DFT results

compound	space group	theory	calculated band gap [eV]
As2 Ge1 Ni5	Immm	HSE06 hybrid DFT	0.00